DFT results

* ZnMg3O4 (P-43m): PET-OMat-S (machine-learned potential) cell volume V 98.32 Å³, number of formula units Z 1
* PtGeSi (F-43m): MACE-MPA-0 (machine-learned potential) cell volume V 205.3 Å³, number of atoms in the cell 12
* Co3Mn (Pm-3m): PET-OMat-S (machine-learned potential) cell volume V (4 atoms) 41.35 Å³, volume per atom 10.34 Å³
* PdCoTi2 (P4/mmm): r2SCAN cell volume V 56.26 Å³, number of formula units Z 1, volume per atom 14.07 Å³
* CsOsF6 (cesium hexafluoroosmate(V)) (R-3m): r2SCAN cell volume V (hexagonal axes, Z = 3) 447.0 Å³, volume per atom 18.62 Å³
* Sr2OCl2 (Cmmm): LDA cell volume V (10 atoms) 223.3 Å³
* PbAlFe2Mn4 (I4/mmm): LDA (remark: doubtful: it relaxed to a cell whose proportions differ from the given one's by over 8%) cell volume V 196.9 Å³, number of atoms in the cell 16
* IrSn2O6 (Pmn2_1): r²SCAN+rVV10 cell volume V (72 atoms) 827.3 Å³, volume per atom 11.49 Å³
* NbTaN (P-3m1): r2SCAN cell volume V 81.04 Å³, number of formula units Z 2
* GeS2 (germanium(IV) sulfide) (Ibam): PET-OMat-S+D3(BJ) (machine-learned potential) (remark: doubtful: it relaxed to a cell whose proportions differ from the given one's by over 8%) cell volume V 308.1 Å³, number of formula units Z 4
* CsCl-type LiAg (Pm-3m): PBE cell volume V (2 atoms) 32.31 Å³, volume per atom 16.15 Å³
* In3PAsSb (Cm): r²SCAN+D3(BJ) cell volume V 349.7 Å³, number of atoms in the cell 12